Calculated properties

* triclinic potassium rhodium neptunium oxide (K2RhNp3O12) (#1), 237Np Mössbauer spectrum: r²SCAN average isomer shift relative to NpAl2 -58 mm/s